Simulation summary

4H-BaMnO3 / r2SCAN+U shifted to the HSE06 gap / direct optical absorption onset E_onset at 1 μm⁻¹: 3.57 eV / computed absorption onset energy minus bandgap: 0.19 eV / direct optical absorption onset E_onset at 10 μm⁻¹: 3.68 eV / direct optical absorption coefficient α at λ = 589 nm: 0.00 per μm / maximum theoretical PV efficiency for a 0.5-micrometer-thick absorber (direct absorption only): 1.0 %
Rb2SrThSe4 [P2/m] / r2SCAN+rVV10 shifted to the HSE06 gap / direct optical absorption onset E_onset at 1 μm⁻¹: 3.43 eV / computed absorption onset energy minus bandgap: 0.68 eV / direct optical absorption onset E_onset at 10 μm⁻¹: 3.67 eV / direct optical absorption coefficient α at λ = 589 nm: 0.00 per μm / maximum theoretical PV efficiency for a 0.5-micrometer-thick absorber (direct absorption only): 2.3 %
Ba2MgBr6 [P21/c] / r2SCAN+rVV10 shifted to the HSE06 gap / direct optical absorption onset E_onset at 1 μm⁻¹: 5.81 eV / computed absorption onset energy minus bandgap: 0.10 eV / direct optical absorption onset E_onset at 10 μm⁻¹: 6.24 eV / direct optical absorption coefficient α at λ = 589 nm: 0.00 per μm / maximum theoretical PV efficiency for a 0.5-micrometer-thick absorber (direct absorption only): 0.0 %
beta-UO2(SO4) [P21/c] / r2SCAN shifted to the HSE06 gap+SOC / direct optical absorption onset E_onset at 1 μm⁻¹: 3.87 eV / computed absorption onset energy minus bandgap: 0.07 eV / direct optical absorption onset E_onset at 10 μm⁻¹: 4.11 eV / direct optical absorption coefficient α at λ = 589 nm: 0.00 per μm / maximum theoretical PV efficiency for a 0.5-micrometer-thick absorber (direct absorption only): 0.2 %
C6H12BO4N2Br [P1] / r2SCAN+rVV10 shifted to the HSE06 gap / direct optical absorption onset E_onset at 1 μm⁻¹: 5.47 eV / computed absorption onset energy minus bandgap: 0.05 eV / direct optical absorption onset E_onset at 10 μm⁻¹: 5.80 eV / direct optical absorption coefficient α at λ = 589 nm: 0.00 per μm / maximum theoretical PV efficiency for a 0.5-micrometer-thick absorber (direct absorption only): 0.0 %
CsRa2Co2F9 [R3m] / r2SCAN+U shifted to the HSE06 gap / direct optical absorption onset E_onset at 1 μm⁻¹: 6.05 eV / computed absorption onset energy minus bandgap: 0.89 eV / direct optical absorption onset E_onset at 10 μm⁻¹: 7.11 eV / direct optical absorption coefficient α at λ = 589 nm: 0.00 per μm / maximum theoretical PV efficiency for a 0.5-micrometer-thick absorber (direct absorption only): 0.0 %
TaAsPCl13 [Cmc21] / r2SCAN+rVV10 shifted to the HSE06 gap / direct optical absorption onset E_onset at 1 μm⁻¹: 4.00 eV / computed absorption onset energy minus bandgap: 0.04 eV / direct optical absorption onset E_onset at 10 μm⁻¹: 4.17 eV / direct optical absorption coefficient α at λ = 589 nm: 0.00 per μm / maximum theoretical PV efficiency for a 0.5-micrometer-thick absorber (direct absorption only): 0.0 %
NaCrP2O7 [P21/c] / r2SCAN+U shifted to the HSE06 gap / direct optical absorption onset E_onset at 1 μm⁻¹: 5.32 eV / computed absorption onset energy minus bandgap: 0.14 eV / direct optical absorption onset E_onset at 10 μm⁻¹: 6.23 eV / direct optical absorption coefficient α at λ = 589 nm: 0.00 per μm / maximum theoretical PV efficiency for a 0.5-micrometer-thick absorber (direct absorption only): 0.0 %
Fe3Cm(BO3)4 [R32] / r2SCAN+U shifted to the HSE06 gap / direct optical absorption onset E_onset at 1 μm⁻¹: 3.83 eV / computed absorption onset energy minus bandgap: 0.09 eV / direct optical absorption onset E_onset at 10 μm⁻¹: 4.14 eV / direct optical absorption coefficient α at λ = 589 nm: 0.00 per μm / maximum theoretical PV efficiency for a 0.5-micrometer-thick absorber (direct absorption only): 0.2 %
C8H10BaN4O8 [P-1] / r2SCAN+rVV10 shifted to the HSE06 gap / direct optical absorption onset E_onset at 1 μm⁻¹: 4.79 eV / computed absorption onset energy minus bandgap: 0.01 eV / direct optical absorption onset E_onset at 10 μm⁻¹: 4.82 eV / direct optical absorption coefficient α at λ = 589 nm: 0.00 per μm / maximum theoretical PV efficiency for a 0.5-micrometer-thick absorber (direct absorption only): 0.0 %
K2AgSbCl6 [P-1] / r2SCAN+rVV10 shifted to the HSE06 gap / direct optical absorption onset E_onset at 1 μm⁻¹: 3.50 eV / computed absorption onset energy minus bandgap: 0.86 eV / direct optical absorption onset E_onset at 10 μm⁻¹: 3.53 eV / direct optical absorption coefficient α at λ = 589 nm: 0.00 per μm / maximum theoretical PV efficiency for a 0.5-micrometer-thick absorber (direct absorption only): 0.9 %
CsInSnCl6 [P312] / r2SCAN+rVV10 shifted to the HSE06 gap / direct optical absorption onset E_onset at 1 μm⁻¹: 4.04 eV / computed absorption onset energy minus bandgap: 0.25 eV / direct optical absorption onset E_onset at 10 μm⁻¹: 4.86 eV / direct optical absorption coefficient α at λ = 589 nm: 0.00 per μm / maximum theoretical PV efficiency for a 0.5-micrometer-thick absorber (direct absorption only): 0.0 %
C5H12CdCl3N [Cc] / r2SCAN+rVV10 shifted to the HSE06 gap / direct optical absorption onset E_onset at 1 μm⁻¹: 6.02 eV / computed absorption onset energy minus bandgap: 0.36 eV / direct optical absorption onset E_onset at 10 μm⁻¹: 6.25 eV / direct optical absorption coefficient α at λ = 589 nm: 0.00 per μm / maximum theoretical PV efficiency for a 0.5-micrometer-thick absorber (direct absorption only): 0.0 %
NaCeCl4 [P-1] / r2SCAN+U shifted to the HSE06 gap / direct optical absorption onset E_onset at 1 μm⁻¹: 5.98 eV / computed absorption onset energy minus bandgap: 1.39 eV / direct optical absorption onset E_onset at 10 μm⁻¹: 6.58 eV / direct optical absorption coefficient α at λ = 589 nm: 0.00 per μm / maximum theoretical PV efficiency for a 0.5-micrometer-thick absorber (direct absorption only): 0.0 %
C17H17NO5 [P-1] / r2SCAN+rVV10 shifted to the HSE06 gap / direct optical absorption onset E_onset at 1 μm⁻¹: 4.11 eV / computed absorption onset energy minus bandgap: 0.03 eV / direct optical absorption onset E_onset at 10 μm⁻¹: 4.16 eV / direct optical absorption coefficient α at λ = 589 nm: 0.00 per μm / maximum theoretical PV efficiency for a 0.5-micrometer-thick absorber (direct absorption only): 0.0 %
NaY2US6 [R3] / r2SCAN+rVV10 shifted to the HSE06 gap / direct optical absorption onset E_onset at 1 μm⁻¹: 3.07 eV / computed absorption onset energy minus bandgap: 0.24 eV / direct optical absorption onset E_onset at 10 μm⁻¹: 3.67 eV / direct optical absorption coefficient α at λ = 589 nm: 0.00 per μm / maximum theoretical PV efficiency for a 0.5-micrometer-thick absorber (direct absorption only): 3.0 %
Sn2(PO4)Cl [Ama2] / r2SCAN shifted to the HSE06 gap / direct optical absorption onset E_onset at 1 μm⁻¹: 3.79 eV / computed absorption onset energy minus bandgap: 0.28 eV / direct optical absorption onset E_onset at 10 μm⁻¹: 4.15 eV / direct optical absorption coefficient α at λ = 589 nm: 0.00 per μm / maximum theoretical PV efficiency for a 0.5-micrometer-thick absorber (direct absorption only): 0.4 %
CICl2F3 [Cmce] / r2SCAN+rVV10 shifted to the HSE06 gap / direct optical absorption onset E_onset at 1 μm⁻¹: 3.84 eV / computed absorption onset energy minus bandgap: 0.53 eV / direct optical absorption onset E_onset at 10 μm⁻¹: 4.48 eV / direct optical absorption coefficient α at λ = 589 nm: 0.00 per μm / maximum theoretical PV efficiency for a 0.5-micrometer-thick absorber (direct absorption only): 0.3 %
Mg3H5F [P2/m] / r2SCAN shifted to the HSE06 gap / direct optical absorption onset E_onset at 1 μm⁻¹: 6.00 eV / computed absorption onset energy minus bandgap: 0.85 eV / direct optical absorption onset E_onset at 10 μm⁻¹: 6.20 eV / direct optical absorption coefficient α at λ = 589 nm: 0.00 per μm / maximum theoretical PV efficiency for a 0.5-micrometer-thick absorber (direct absorption only): 0.0 %
RbCrP2Se3S4 [C2] / r2SCAN+rVV10 shifted to the HSE06 gap / direct optical absorption onset E_onset at 1 μm⁻¹: 2.82 eV / computed absorption onset energy minus bandgap: 0.04 eV / direct optical absorption onset E_onset at 10 μm⁻¹: 3.15 eV / direct optical absorption coefficient α at λ = 589 nm: 0.00 per μm / maximum theoretical PV efficiency for a 0.5-micrometer-thick absorber (direct absorption only): 6.6 %
MgMn2F6 [R-3] / r2SCAN+U shifted to the HSE06 gap / direct optical absorption onset E_onset at 1 μm⁻¹: 6.32 eV / computed absorption onset energy minus bandgap: 1.29 eV / direct optical absorption onset E_onset at 10 μm⁻¹: 9.10 eV / direct optical absorption coefficient α at λ = 589 nm: 0.00 per μm / maximum theoretical PV efficiency for a 0.5-micrometer-thick absorber (direct absorption only): 0.0 %
Cs7Cd3Br13 [I4/mcm] / r2SCAN+rVV10 shifted to the HSE06 gap / direct optical absorption onset E_onset at 1 μm⁻¹: 4.34 eV / computed absorption onset energy minus bandgap: 0.10 eV / direct optical absorption onset E_onset at 10 μm⁻¹: 5.00 eV / direct optical absorption coefficient α at λ = 589 nm: 0.00 per μm / maximum theoretical PV efficiency for a 0.5-micrometer-thick absorber (direct absorption only): 0.0 %
NASICON-type CaHf4(PO4)6 / r2SCAN shifted to the HSE06 gap / direct optical absorption onset E_onset at 1 μm⁻¹: 6.97 eV / computed absorption onset energy minus bandgap: 0.11 eV / direct optical absorption onset E_onset at 10 μm⁻¹: 7.44 eV / direct optical absorption coefficient α at λ = 589 nm: 0.00 per μm / maximum theoretical PV efficiency for a 0.5-micrometer-thick absorber (direct absorption only): 0.0 %
NaBaEuSi3O9 [P212121] / r2SCAN shifted to the HSE06 gap / direct optical absorption onset E_onset at 1 μm⁻¹: 3.79 eV / computed absorption onset energy minus bandgap: 0.03 eV / direct optical absorption onset E_onset at 10 μm⁻¹: 9.32 eV / direct optical absorption coefficient α at λ = 589 nm: 0.00 per μm / maximum theoretical PV efficiency for a 0.5-micrometer-thick absorber (direct absorption only): 0.2 %